Simulation summary

Formula & Space group & System & Method & Remark & Result \\
\hline
Al$_{3}$BC$_{3}$ & P6$_{3}$cm, #185 & nitrogen substitutional on carbon (NC), 6c position, (x, y, z) = (0.33, 0, 0.02), growth chemical potentials minimizing the defect's E$_{form}$ & r²SCAN with HSE06 band edges & - & formation energy E$_{f}$ of the defect with charge +1 for a Fermi level at the top of the valence band -0.74 eV \\
Ba3(VO)2(PO4)4 & P-1 & Ba vacancy, site 2i at 0.42 0.79 0.41, in equilibrium with the phases into which the crystal would decompose & r²SCAN with HSE06 band edges & further charges may be stable & formation energy E$_{f}$ of the defect with charge +2 for a Fermi level at the top of the valence band 1.25 eV; formation energy E$_{f}$ of the defect with charge +1 for a Fermi level at the top of the valence band 2.62 eV; formation energy E$_{f}$ of the defect with charge 0 for a Fermi level at the top of the valence band 4.20 eV; formation energy E$_{f}$ of the defect with charge -1 for a Fermi level at the top of the valence band 4.88 eV; formation energy E$_{f}$ of the defect with charge -2 for a Fermi level at the top of the valence band 6.36 eV \\
Ba$_{3}$SnP$_{3}$ & P2$_{1}$/c, #14 & barium vacancy (VBa), crystallographic site 4e at (0.23, 0.57, 0.2), synthesis conditions most favoring the defect & r²SCAN+rVV10 with HSE06 band edges & further charges may be stable & formation energy E$_{f}$ of the defect with charge -2 for a Fermi level at the top of the valence band 2.16 eV; formation energy E$_{f}$ of the defect with charge -3 for a Fermi level at the top of the valence band 3.90 eV; formation energy E$_{f}$ of the defect with charge -4 for a Fermi level at the top of the valence band 5.78 eV \\
barium cadmium tantalate & P$\bar{3}$m1, #164 & nickel substitutional on tantalum (NiTa), in the growth regime where the defect forms most readily & r²SCAN with HSE06 band edges & - & formation energy E$_{f}$ of the defect with charge +1 for a Fermi level at the top of the valence band 0.61 eV; formation energy E$_{f}$ of the defect with charge -1 for a Fermi level at the top of the valence band 3.01 eV; formation energy E$_{f}$ of the defect with charge -2 for a Fermi level at the top of the valence band 5.52 eV; formation energy E$_{f}$ of the defect with charge -3 for a Fermi level at the top of the valence band 8.14 eV \\
NaPbB5O9 & P21/c & Na vacancy, in the growth that favours it most & r²SCAN with HSE06 band edges & further charges may be stable & formation energy E$_{f}$ of the defect with charge 0 for a Fermi level at the top of the valence band 1.58 eV; formation energy E$_{f}$ of the defect with charge -1 for a Fermi level at the top of the valence band 3.20 eV \\
Ge$_{4}$Se$_{3}$S & P$\bar{1}$, #2 & fluorine substitutional on sulfur (FS), in the growth regime where the defect forms most readily & r²SCAN+rVV10 with HSE06 band edges & - & formation energy E$_{f}$ of the defect with charge +1 for a Fermi level at the top of the valence band 0.59 eV; formation energy E$_{f}$ of the defect with charge 0 for a Fermi level at the top of the valence band 1.83 eV; formation energy E$_{f}$ of the defect with charge -1 for a Fermi level at the top of the valence band 2.54 eV \\
Pb3GeO5 & P21 & Pr on Pb's site, site 2a at 0.01 0.73 0.5, in the growth that favours it most & r²SCAN with HSE06 band edges & further charges may be stable & formation energy E$_{f}$ of the defect with charge +1 for a Fermi level at the top of the valence band -1.49 eV; formation energy E$_{f}$ of the defect with charge 0 for a Fermi level at the top of the valence band 1.78 eV \\
AgInTeS & Cc & S vacancy, in the growth that favours it most & r²SCAN+rVV10 with HSE06 band edges & - & formation energy E$_{f}$ of the defect with charge +2 for a Fermi level at the top of the valence band 1.26 eV; formation energy E$_{f}$ of the defect with charge 0 for a Fermi level at the top of the valence band 1.24 eV; formation energy E$_{f}$ of the defect with charge -1 for a Fermi level at the top of the valence band 2.28 eV; formation energy E$_{f}$ of the defect with charge -2 for a Fermi level at the top of the valence band 3.65 eV \\
AgCuCdSnSe$_{4}$ & I$\bar{4}$, #82 & strontium substitutional on silver (SrAg), in the growth regime where the defect forms most readily & r²SCAN+rVV10 with HSE06 band edges & - & formation energy E$_{f}$ of the defect with charge +1 for a Fermi level at the top of the valence band 1.15 eV; formation energy E$_{f}$ of the defect with charge 0 for a Fermi level at the top of the valence band 1.75 eV \\
SrZnPF & P4/nmm, #129 & phosphorus vacancy (VP), in the growth regime where the defect forms most readily & r²SCAN with HSE06 band edges & - & formation energy E$_{f}$ of the defect with charge +3 for a Fermi level at the top of the valence band 0.97 eV; formation energy E$_{f}$ of the defect with charge +2 for a Fermi level at the top of the valence band 0.47 eV; formation energy E$_{f}$ of the defect with charge +1 for a Fermi level at the top of the valence band 0.09 eV; formation energy E$_{f}$ of the defect with charge 0 for a Fermi level at the top of the valence band 1.78 eV \\
MgSi$_{2}$B$_{12}$ & Pnma, #62 & magnesium vacancy (VMg), in the growth regime where the defect forms most readily & r²SCAN with HSE06 band edges & further charges may be stable & formation energy E$_{f}$ of the defect with charge -2 for a Fermi level at the top of the valence band 2.81 eV \\
double perovskite Ba$_{2}$MgMoO$_{6}$ & - & magnesium on the molybdenum site (MgMo), in the growth regime where the defect forms most readily & r²SCAN with HSE06 band edges & - & formation energy E$_{f}$ of the defect with charge -4 for a Fermi level at the top of the valence band 11.14 eV \\
RbKS & Pnma, #62 & hydrogen interstitial ($\mathrm{H_{i}}$), in the growth regime where the defect forms most readily & r²SCAN+rVV10 with HSE06 band edges & - & formation energy E$_{f}$ of the defect with charge +1 for a Fermi level at the top of the valence band -0.39 eV; formation energy E$_{f}$ of the defect with charge 0 for a Fermi level at the top of the valence band 1.60 eV; formation energy E$_{f}$ of the defect with charge -1 for a Fermi level at the top of the valence band 4.31 eV \\
BiCuO$_{2}$ & P2$_{1}$/m, #11 & bismuth on the copper site (BiCu), in the growth regime where the defect forms most readily & r²SCAN+rVV10 with HSE06 band edges & further charges may be stable & formation energy E$_{f}$ of the defect with charge +2 for a Fermi level at the top of the valence band -0.47 eV; formation energy E$_{f}$ of the defect with charge +1 for a Fermi level at the top of the valence band 1.30 eV; formation energy E$_{f}$ of the defect with charge 0 for a Fermi level at the top of the valence band 3.12 eV \\
α-titanium nitride iodide & Pmmn, #59 & sulfur substitutional on nitrogen (SN), chemical potential limit: equilibrium with host decomposition phases & r²SCAN+rVV10 with HSE06 band edges & further charges may be stable & formation energy E$_{f}$ of the defect with charge 0 for a Fermi level at the top of the valence band 1.25 eV \\
1T-platinum(IV) sulfide & P$\bar{3}$m1, #164 & bromine substitutional on sulfur (BrS), in the growth regime where the defect forms most readily & r²SCAN+rVV10 with HSE06 band edges & - & formation energy E$_{f}$ of the defect with charge +1 for a Fermi level at the top of the valence band 1.18 eV; formation energy E$_{f}$ of the defect with charge 0 for a Fermi level at the top of the valence band 2.16 eV \\
ScAl$_{7}$N$_{8}$ & Cm, #8 & magnesium substitutional on scandium (MgSc), in the growth regime where the defect forms most readily & r²SCAN with HSE06 band edges & further charges may be stable & formation energy E$_{f}$ of the defect with charge -1 for a Fermi level at the top of the valence band 2.00 eV \\
molybdenite (molybdenum disulphide) & P6$_{3}$/mmc, #194 & arsenic substitutional on sulfur (AsS), in the growth regime where the defect forms most readily & r²SCAN+rVV10 with HSE06 band edges & - & formation energy E$_{f}$ of the defect with charge 0 for a Fermi level at the top of the valence band 0.97 eV; formation energy E$_{f}$ of the defect with charge -1 for a Fermi level at the top of the valence band 1.06 eV \\
Ba$_{2}$AgSb & Fm$\bar{3}$m, #225 & antimony vacancy (VSb), in the growth regime where the defect forms most readily & r²SCAN+rVV10 with HSE06 band edges & - & formation energy E$_{f}$ of the defect with charge +1 for a Fermi level at the top of the valence band 0.74 eV; formation energy E$_{f}$ of the defect with charge 0 for a Fermi level at the top of the valence band 1.22 eV \\
ScInTe$_{3}$ & Cmc2$_{1}$, #36 & scandium vacancy (VSc), in the growth regime where the defect forms most readily & r²SCAN+rVV10 with HSE06 band edges & further charges may be stable & formation energy E$_{f}$ of the defect with charge +1 for a Fermi level at the top of the valence band 1.63 eV; formation energy E$_{f}$ of the defect with charge 0 for a Fermi level at the top of the valence band 1.89 eV; formation energy E$_{f}$ of the defect with charge -1 for a Fermi level at the top of the valence band 2.12 eV; formation energy E$_{f}$ of the defect with charge -2 for a Fermi level at the top of the valence band 2.64 eV; formation energy E$_{f}$ of the defect with charge -3 for a Fermi level at the top of the valence band 3.04 eV \\
Y4Zr3O12 & P-1 & Al on Zr's site, site 1a at 0 0 0, in the growth that favours it most & r²SCAN with HSE06 band edges & further charges may be stable & formation energy E$_{f}$ of the defect with charge +1 for a Fermi level at the top of the valence band 1.12 eV; formation energy E$_{f}$ of the defect with charge 0 for a Fermi level at the top of the valence band 2.36 eV; formation energy E$_{f}$ of the defect with charge -1 for a Fermi level at the top of the valence band 3.63 eV \\
tin(IV) sulfide & Fd$\bar{3}$m, #227 & tin vacancy (VSn), in the growth regime where the defect forms most readily & r²SCAN with HSE06 band edges & - & formation energy E$_{f}$ of the defect with charge -2 for a Fermi level at the top of the valence band 6.34 eV; formation energy E$_{f}$ of the defect with charge -4 for a Fermi level at the top of the valence band 10.47 eV \\
Sr6TiO8 & Fm-3m & Al on Ti's site, in the growth that favours it most & r²SCAN with HSE06 band edges & further charges may be stable & formation energy E$_{f}$ of the defect with charge 0 for a Fermi level at the top of the valence band 1.65 eV; formation energy E$_{f}$ of the defect with charge -1 for a Fermi level at the top of the valence band 2.98 eV \\
BiPO4 & P21/m & Mg on Bi's site, in the growth that favours it most & r²SCAN with HSE06 band edges & further charges may be stable & formation energy E$_{f}$ of the defect with charge 0 for a Fermi level at the top of the valence band 2.26 eV; formation energy E$_{f}$ of the defect with charge -1 for a Fermi level at the top of the valence band 3.48 eV \\
Cu$_{2}$WO$_{4}$ & P$\bar{1}$, #2 & oxygen interstitial ($\mathrm{O_{i}}$), in the growth regime where the defect forms most readily & r²SCAN with HSE06 band edges & further charges may be stable & formation energy E$_{f}$ of the defect with charge -1 for a Fermi level at the top of the valence band 2.04 eV; formation energy E$_{f}$ of the defect with charge -2 for a Fermi level at the top of the valence band 3.54 eV \\
Li2PtH6 & Fm-3m & Mg on Li's site, in equilibrium with the phases into which the crystal would decompose & r²SCAN with HSE06 band edges & - & formation energy E$_{f}$ of the defect with charge +1 for a Fermi level at the top of the valence band -2.71 eV; formation energy E$_{f}$ of the defect with charge 0 for a Fermi level at the top of the valence band 1.15 eV \\
LaPdSbO$_{6}$ & P312, #149 & silicon substitutional on antimony (SiSb), chemical potential limit: equilibrium with host decomposition phases & r²SCAN with HSE06 band edges & further charges may be stable & formation energy E$_{f}$ of the defect with charge 0 for a Fermi level at the top of the valence band 2.37 eV; formation energy E$_{f}$ of the defect with charge -1 for a Fermi level at the top of the valence band 3.61 eV \\
LiNbO3-type zinc metatitanate & - & oxygen vacancy (VO), in the growth regime where the defect forms most readily & r²SCAN with HSE06 band edges & - & formation energy E$_{f}$ of the defect with charge +2 for a Fermi level at the top of the valence band -4.35 eV; formation energy E$_{f}$ of the defect with charge +1 for a Fermi level at the top of the valence band -0.95 eV; formation energy E$_{f}$ of the defect with charge 0 for a Fermi level at the top of the valence band 2.17 eV; formation energy E$_{f}$ of the defect with charge -1 for a Fermi level at the top of the valence band 6.55 eV \\
Sr$_{2}$In$_{2}$O$_{5}$ & C2/m, #12 & lanthanum substitutional on strontium (LaSr), in the growth regime where the defect forms most readily & r²SCAN with HSE06 band edges & - & formation energy E$_{f}$ of the defect with charge +1 for a Fermi level at the top of the valence band -2.25 eV; formation energy E$_{f}$ of the defect with charge 0 for a Fermi level at the top of the valence band 0.76 eV \\
Ti$_{3}$Sn$_{7}$O$_{20}$ & Cmmm, #65 & titanium vacancy (VTi), Wyckoff 2a (0, 0, 0), at the chemical potential limit that most favors the defect & r²SCAN with HSE06 band edges & - & formation energy E$_{f}$ of the defect with charge -4 for a Fermi level at the top of the valence band 15.37 eV \\
SrCu2GeS4 & P3221 & Cu on Ge's site, in the growth that favours it most & r²SCAN with HSE06 band edges & - & formation energy E$_{f}$ of the defect with charge -2 for a Fermi level at the top of the valence band 3.55 eV; formation energy E$_{f}$ of the defect with charge -3 for a Fermi level at the top of the valence band 5.61 eV \\
InGaAs2 & I-42d & Mg on In's site, in the growth that favours it most & r²SCAN+rVV10 with HSE06 band edges & - & formation energy E$_{f}$ of the defect with charge 0 for a Fermi level at the top of the valence band 0.80 eV; formation energy E$_{f}$ of the defect with charge -1 for a Fermi level at the top of the valence band 0.83 eV \\